First-principles data

Y3P2Te in P-3m1 by DFT-r2SCAN -> free-carrier plasma energy without interband screening 3.38 eV, lowest of the three principal unscreened plasma energies 1.71 eV, lowest plasmon energy ħω_pl 16.30 eV, interband threshold energy Eib 0.68 eV, total solar absorptance of an opaque surface 64 %, visible light transmission (VLT) through a 10 nm film 60 %
Co2NbSi2Ta in P-4m2, ε_biax = -1.5% in the (001) plane by DFT-r2SCAN -> unit cell dimension a 3.897 Å, c lattice constant 5.658 Å, mass density 8.655 g cm⁻³, average nearest-neighbor distance 2.408 Å, smallest first-neighbour distance of tantalum 2.409 Å, maximum distance from Ta to its first-shell neighbors 2.409 Å